Computed values

MoO10TiV2 in P21, no. 4 was studied in r2SCAN+U, where its formation energy of a surface O vacancy equals 1.81 eV.